r2SCAN gives rhombohedral HfCl (R-3m) a width of the hyperbolic energy window of 0.00 eV, a C* value in CIELAB colour space of 9, a CIELAB lightness of 63, an a* value of 1, a b* component in CIE L*a*b* color space of -9 and a planar-surface αs of 68 %.

r2SCAN gives rhombohedral Zr2AsTe2 (R-3m) a width of the hyperbolic energy window of 0.03 eV, a C* value in CIELAB colour space of 4, a CIELAB lightness of 69, an a* value of 3, a b* component in CIE L*a*b* color space of -2 and a minimum plasma frequency over polarization directions of 2.34 eV.

r2SCAN predicts that orthorhombic Ca3Mg4Si4 (Immm) has a width of the hyperbolic energy window of 0.13 eV, a C* value in CIELAB colour space of 6, a CIELAB lightness of 78, an a* value of -2, a b* component in CIE L*a*b* color space of -5 and a planar-surface αs of 53 %.

r²SCAN+rVV10 predicts that orthorhombic RaAc2Te3S3 (Pmmn) has a width of the hyperbolic energy window of 2.20 eV.

r2SCAN gives tetragonal LiMgPt2Sb2 (P-4m2) a width of the hyperbolic energy window of 0.00 eV, a C* value in CIELAB colour space of 56, a CIELAB lightness of 83, an a* value of 3, a b* component in CIE L*a*b* color space of 56 and a minimum plasma frequency over polarization directions of 6.22 eV.

r2SCAN gives Ba2Ca2Ni3C5 (C2/m) a width of the hyperbolic energy window of 0.00 eV, a C* value in CIELAB colour space of 2, a CIELAB lightness of 64, an a* value of 2, a b* component in CIE L*a*b* color space of 0.00 and a planar-surface αs of 63 %.

r2SCAN gives TiNbN2 (R-3m) a width of the hyperbolic energy window of 0.00 eV, a C* value in CIELAB colour space of 12, a CIELAB lightness of 93, an a* value of -3, a b* component in CIE L*a*b* color space of 11 and a minimum plasma frequency over polarization directions of 6.83 eV.

r²SCAN+rVV10 predicts that tetragonal MgPt2ZnSn2 (P-4m2) has a width of the hyperbolic energy window of 0.00 eV, a C* value in CIELAB colour space of 44, a CIELAB lightness of 89, an a* value of -5, a b* component in CIE L*a*b* color space of 44 and a minimum plasma frequency over polarization directions of 6.72 eV.

r2SCAN predicts that trigonal Mg3CuZn5 (P-3m1) has a width of the hyperbolic energy window of 0.00 eV, a C* value in CIELAB colour space of 3, a CIELAB lightness of 89, an a* value of 1, a b* component in CIE L*a*b* color space of -3 and a minimum plasma frequency over polarization directions of 6.29 eV.

r²SCAN+rVV10 gives In4Sn (P3m1) a width of the hyperbolic energy window of 0.00 eV, a C* value in CIELAB colour space of 0.00, a CIELAB lightness of 96, an a* value of 0.00, a b* component in CIE L*a*b* color space of 0.00 and a minimum plasma frequency over polarization directions of 8.79 eV.

r2SCAN predicts that cubic TiFe (Pm-3m) has a width of the hyperbolic energy window of 0.00 eV, a C* value in CIELAB colour space of 1, a CIELAB lightness of 81, an a* value of 1, a b* component in CIE L*a*b* color space of -1 and a minimum plasma frequency over polarization directions of 3.72 eV.

r2SCAN gives CaLuNi (Cmcm) a width of the hyperbolic energy window of 0.00 eV, a C* value in CIELAB colour space of 8, a CIELAB lightness of 80, an a* value of -4, a b* component in CIE L*a*b* color space of 7 and a minimum plasma frequency over polarization directions of 2.77 eV.

r2SCAN predicts that hexagonal Ba2PdSiC6 (P-6m2) has a width of the hyperbolic energy window of 0.10 eV, a C* value in CIELAB colour space of 10, a CIELAB lightness of 73, an a* value of 7, a b* component in CIE L*a*b* color space of 7 and a minimum plasma frequency over polarization directions of 1.32 eV.

r²SCAN+rVV10 predicts that tetragonal MgIn2Te (P4/mmm) has a width of the hyperbolic energy window of 0.94 eV, a C* value in CIELAB colour space of 3, a CIELAB lightness of 83, an a* value of -2, a b* component in CIE L*a*b* color space of 2 and a minimum plasma frequency over polarization directions of 0.82 eV.

r²SCAN+rVV10 predicts that ThAsN (P4/nmm) has a width of the hyperbolic energy window of 1.99 eV, a C* value in CIELAB colour space of 38, a CIELAB lightness of 79, an a* value of 0.00, a b* component in CIE L*a*b* color space of 38 and a minimum plasma frequency over polarization directions of 1.12 eV.

r²SCAN+rVV10 gives Li6HgBi (R-3m) a width of the hyperbolic energy window of 0.00 eV, a C* value in CIELAB colour space of 20, a CIELAB lightness of 57, an a* value of 3, a b* component in CIE L*a*b* color space of -20 and a minimum plasma frequency over polarization directions of 4.87 eV.

r2SCAN predicts that 1T-TiS2 (P-3m1) has a width of the hyperbolic energy window of 0.00 eV, a C* value in CIELAB colour space of 25, a CIELAB lightness of 73, an a* value of -6, a b* component in CIE L*a*b* color space of 25 and a planar-surface αs of 58 %.

r2SCAN predicts that cubic MgAg6Sn (Fm-3m) has a width of the hyperbolic energy window of 0.00 eV, a C* value in CIELAB colour space of 5, a CIELAB lightness of 91, an a* value of 2, a b* component in CIE L*a*b* color space of 5 and a minimum plasma frequency over polarization directions of 7.06 eV.

r2SCAN predicts that orthorhombic Sc2Pt (Pnma) has a width of the hyperbolic energy window of 0.00 eV, a C* value in CIELAB colour space of 12, a CIELAB lightness of 75, an a* value of 1, a b* component in CIE L*a*b* color space of 12 and a minimum plasma frequency over polarization directions of 1.64 eV.

r2SCAN predicts that orthorhombic LiCdIn (Pmma) has a width of the hyperbolic energy window of 0.00 eV, a C* value in CIELAB colour space of 2, a CIELAB lightness of 88, an a* value of -1, a b* component in CIE L*a*b* color space of -2 and a minimum plasma frequency over polarization directions of 4.42 eV.

r2SCAN gives SrCu2Al (R-3m) a width of the hyperbolic energy window of 0.15 eV, a C* value in CIELAB colour space of 9, a CIELAB lightness of 83, an a* value of -5, a b* component in CIE L*a*b* color space of 8 and a minimum plasma frequency over polarization directions of 2.80 eV.

r2SCAN gives orthorhombic Ba5Cu42P10 (Pmm2) a width of the hyperbolic energy window of 0.00 eV, a C* value in CIELAB colour space of 5, a CIELAB lightness of 73, an a* value of 3, a b* component in CIE L*a*b* color space of 4 and a minimum plasma frequency over polarization directions of 1.81 eV.

r2SCAN predicts that rhombohedral Nb2In7C (R-3m) has a width of the hyperbolic energy window of 0.00 eV, a C* value in CIELAB colour space of 2, a CIELAB lightness of 92, an a* value of -1, a b* component in CIE L*a*b* color space of 1 and a minimum plasma frequency over polarization directions of 3.98 eV.

r2SCAN gives tetragonal CsPt4Ge4 (I4/m) a width of the hyperbolic energy window of 0.00 eV, a C* value in CIELAB colour space of 1, a CIELAB lightness of 75, an a* value of -1, a b* component in CIE L*a*b* color space of 1 and a minimum plasma frequency over polarization directions of 2.65 eV.

r²SCAN+rVV10 predicts that hexagonal TaHg2In3Se2 (P-6m2) has a width of the hyperbolic energy window of 0.00 eV, a C* value in CIELAB colour space of 7, a CIELAB lightness of 88, an a* value of -3, a b* component in CIE L*a*b* color space of 7 and a minimum plasma frequency over polarization directions of 1.50 eV.

r2SCAN predicts that tetragonal Cs2Cd3PbBi4 (P-4m2) has a width of the hyperbolic energy window of 0.00 eV, a C* value in CIELAB colour space of 6, a CIELAB lightness of 75, an a* value of -5, a b* component in CIE L*a*b* color space of -3 and a planar-surface αs of 56 %.

r²SCAN+rVV10 gives orthorhombic Y2B3C2 (Cmmm) a width of the hyperbolic energy window of 0.00 eV, a C* value in CIELAB colour space of 7, a CIELAB lightness of 63, an a* value of 6, a b* component in CIE L*a*b* color space of 4 and a minimum plasma frequency over polarization directions of 4.13 eV.

r2SCAN gives hexagonal CaAu2 (P6/mmm) a width of the hyperbolic energy window of 0.48 eV, a C* value in CIELAB colour space of 14, a CIELAB lightness of 79, an a* value of -10, a b* component in CIE L*a*b* color space of 10 and a minimum plasma frequency over polarization directions of 4.82 eV.

r2SCAN predicts that orthorhombic WO2 (Pbcn) has a width of the hyperbolic energy window of 0.00 eV, a C* value in CIELAB colour space of 9, a CIELAB lightness of 57, an a* value of 6, a b* component in CIE L*a*b* color space of -6 and a planar-surface αs of 65 %.

r2SCAN gives orthorhombic MgCuAl (Cmcm) a width of the hyperbolic energy window of 0.00 eV, a C* value in CIELAB colour space of 1, a CIELAB lightness of 89, an a* value of 0.00, a b* component in CIE L*a*b* color space of 1 and a minimum plasma frequency over polarization directions of 3.98 eV.

r2SCAN predicts that zinc blende InSb (F-43m) has a width of the hyperbolic energy window of 0.00 eV, a C* value in CIELAB colour space of 5, a CIELAB lightness of 70, an a* value of 2, a b* component in CIE L*a*b* color space of 5 and a planar-surface αs of 59 %.

r2SCAN gives CrB-type SrSi (Cmcm) a width of the hyperbolic energy window of 0.00 eV, a C* value in CIELAB colour space of 7, a CIELAB lightness of 69, an a* value of -6, a b* component in CIE L*a*b* color space of 3 and a minimum plasma frequency over polarization directions of 1.54 eV.